{"compound": "CuMg2O6W", "space_group": "P2_1/c", "method": "r2SCAN+U", "average volume of copper atoms by Bader partitioning [Å^3]": 10.1, "average volume of magnesium atoms by Bader partitioning [Å^3]": 4.8, "average volume of tungsten atoms by Bader partitioning [Å^3]": 8.4, "average volume of oxygen atoms by Bader partitioning [Å^3]": 12.9}
{"compound": "CaCoF6", "space_group": "R-3", "method": "r2SCAN+U", "rms vibrational amplitude of calcium along a single axis at T = 0 K [angstrom]": 0.055, "rms vibrational amplitude of cobalt along a single axis at T = 0 K [angstrom]": 0.041, "rms vibrational amplitude of fluorine along a single axis at T = 0 K [angstrom]": 0.070}